Compound; Symmetry; Functional; Remark; Result; experiment
rubidium (Rb); No. 139; r2SCAN; -; "rigidity modulus 0.9 GPa; Young's modulus 2.5 GPa; Poisson's ratio ν 0.34; density 1.50 g/cm³; hydrostatic bulk modulus 2.6 GPa; A^U 4.9"; "Rb (Im-3m): density 1.52 g/cm³ (printed as specific gravity); Rb (bcc, Im-3m): shear modulus 0.91 GPa (298 K), Young's modulus 2.35 GPa (300 K, annealed), Poisson's ratio 0.292, bulk modulus 2.5 GPa"
Ni4Pd3In3; No. 10; r2SCAN; -; average distance from the Pd site to its first coordination shell 2.779 angstrom; -
Ti3Si4; No. 63; r2SCAN; metallic, and in good metals electrons carry most of the heat; "bulk modulus divided by modulus of rigidity 1.67; speed of sound (longitudinal) 7.84 km/s; transverse elastic wave velocity v_t 4.52 km/s; average sound speed v_avg 5.02 km/s; θ_Debye 611 K; lower limit of lattice thermal conductivity 1.6 W/(m K)"; -
Pd2RhSe6; C2/m; r2SCAN+rVV10; -; "NN Rh–Se separation 2.47 angstrom; NN Pd–Se separation 2.48 angstrom"; -